Calculated properties

Within MACE-MPA-0 (machine-learned potential), MoCoAl2 (P4/mmm) is found to have a unit cell volume of 53.15 Å³ and a number of atoms in the cell of 4.